Simulation summary

With r²SCAN, we obtain for ordered In0.5Al0.5O in R-3m a reflectivity (450 nm) of 39 %, a reflectivity (550 nm) of 32 %, a reflectivity (633 nm) of 30 % and a reflectivity (650 nm) of 30 %.

Calculations on Li2Pb2WO6 in P-3 with r²SCAN+rVV10 shifted to the HSE06 gap yield a n_∞ of 2.21, an ε_∞ of 4.88, an index of refraction n for 589 nm light of 2.32, an optical anisotropy Δn in the long-wavelength limit of 0.034, a birefringence at a wavelength of 589 nm of 0.033 and a V-number of 15.